First-principles data

When FeV2O4 (Fd-3m, #227) is calculated with r²SCAN, the volume of the unit cell is 588.0 Å³ and the number of formula units Z is 8.

When RuNiAl2 (Fm-3m, #225) is calculated with GGA-PBE, the volume of the unit cell is 205.9 Å³ and the number of formula units Z is 4.

When Cu2TiV3(PO4)6 (P1) is calculated with r2SCAN+U, the volume of the unit cell is 432.4 Å³ and the number of formula units Z is 1.

When RbLiSnBrCl5 (P1, #1) is calculated with SevenNet-l3i5+D3(BJ) (machine-learned potential), the volume of the unit cell (9 atoms) is 267.5 Å³ and the volume per atom is 29.73 Å³.